Simulation summary

Compound, Symmetry, Case, Method, Remark, Result
B6In7Se6, #148, -, r2SCAN, -, density 4.40 g/cm³; energy above competing phases 96 meV/atom; cohesive energy 3.97 eV/atom
BiCa2S, #166, "P replacing S, 1-in-7 replacement", r²SCAN+D3(BJ)-ATM, doubtful: it includes the strain energy of another functional's geometry, substitution energy 1.67 eV
W2Mo2S7Se, P3m1, -0.75% biaxial strain in the (0001) plane, GFN1-xTB (tight binding), doubtful: it relaxed to a cell whose proportions differ from the given one's by over 8%; without LO-TO splitting, top optical phonon 449 cm⁻¹
Cu2Ga2Te3Se, C2, electrons, HSE06 with spin–orbit coupling, -, "highest power factor over relaxation time (with a coefficient of at least 100 microvolt per K, 300 K) 3.8 ×10¹⁰ W/(m K² s); highest power factor over relaxation time (with a coefficient of at least 100 microvolt per K, 600 K) 18 ×10¹⁰ W/(m K² s); highest power factor over relaxation time (with a coefficient of at least 100 microvolt per K, 900 K) 44 ×10¹⁰ W/(m K² s)"
Sb3Se2, #166, -, r²SCAN+rVV10, -, calculated band gap 0.00 eV
Rb2Pu3O8(TeO3)2, P-1, -, r2SCAN, -, hole mass (along a) 1.7 m_e
amorphous Pb40Te60 oxide, -, -, r²SCAN+rVV10, a learned potential made the glass, harmonic heat capacity (500 K) 0.322 J/(g K); harmonic heat capacity (600 K) 0.330 J/(g K)
"amorphous hafnium magnesium lanthanum oxide (Mg/(Hf+Mg+La) = 0.1, La/(Hf+Mg+La) = 0.08)", -, -, r²SCAN+rVV10, a learned potential made the glass, Cahill-Pohl minimum thermal conductivity at 300 K 0.92 W/(m K); Cahill-Pohl minimum thermal conductivity at high temperature 1.0 W/(m K); longitudinal speed of sound 4.81 km/s; transverse speed of sound 2.50 km/s
scandium arsenide (100)/ZrGeTe4(010), -, -, r²SCAN+rVV10, -, shortest distance across 2.95 Å; interface dipole 0.04 eV
C17H15NNiO5S, #2, -, r²SCAN+rVV10, -, quadrupole coupling size (Ni) 36.3 MHz; highest NQR line (Ni) 18.1 MHz; field gradient Vzz (S) -24.1 ×10²¹ V/m²; field gradient's asymmetry (S) 0.78; quadrupole coupling size (S) 40.4 MHz; highest NQR line (S) 22.2 MHz
Rh5Ti6W, #65, -, r2SCAN, -, nearest neighbours (Ti–Rh) 2.66 Å; nearest neighbours (Ti–W) 2.67 Å
NbRu5PtAl5, I-4m2, -, r2SCAN, -, energy of formation -0.84 eV per atom
Ca2TiSnSi2O10, P-1, "Al on Sn's site, in the growth that favours it most", r²SCAN with HSE06 band edges, -, formation energy with Fermi level at valence band top (charge -1) 3.06 eV
VSe4, C2/c, -, r²SCAN+rVV10, -, vibrational free energy (50 K) 31 meV/atom; vibrational free energy (100 K) 26 meV/atom; vibrational free energy (200 K) 4 meV/atom; vibrational free energy (298 K) -28 meV/atom; vibrational free energy (600 K) -168 meV/atom; vibrational free energy (1000 K) -414 meV/atom
CsNp2Rb3Te6, #12, 237Np Mössbauer spectroscopy, r²SCAN+rVV10, -, isomer shift against NpAl2 (Np) 9 mm/s
zinc(0001)/zirconium triselenide (001) contact, -, -, r²SCAN+rVV10 with HSE06 band edges, this method failed a lab check: a barrier's change between two metals on one substrate, electron barrier 0.36 eV; hole barrier 0.59 eV